Calculated properties

At the HSE06+D3 level, MnRuO3(SO4) (P-1) shows a formation energy of -1.29 eV per atom.
According to r2SCAN+rVV10, rock-salt LaTe (Fm-3m) has a formation energy of -1.84 eV per atom. In the lab, it shows a formation enthalpy of -279.2 kJ/mol (298 K, Knudsen effusion mass spectrometry).